Q: What does r²SCAN give for CaLaO2(O2) (Cm)?
A: The elastic constant (C44) is 20.3 GPa, the elastic constant (C55) is 33.6 GPa, the elastic constant (C66) is 23.3 GPa, the elastic constant (C15) is 2.1 GPa, the elastic constant (C25) is 13.2 GPa and the elastic constant (C35) is 21.8 GPa.

Task: estimate the r²SCAN result for HfTa2C2 (Immm).
Answer: elastic constant (C11) 454 GPa, elastic constant (C12) 96.8 GPa, elastic constant (C13) 124 GPa, elastic constant (C22) 618 GPa, elastic constant (C23) 119 GPa and elastic constant (C33) 351 GPa

Task: estimate the r²SCAN result for Nb6RhAl (Pm-3).
Answer: elastic constant (C11) 346 GPa, elastic constant (C12) 112 GPa and elastic constant (C44) 70.9 GPa

Task: estimate the r²SCAN result for Ni3P (Cmcm).
Answer: elastic constant (C11) 287 GPa, elastic constant (C12) 187 GPa, elastic constant (C13) 169 GPa, elastic constant (C22) 312 GPa, elastic constant (C23) 168 GPa and elastic constant (C33) 332 GPa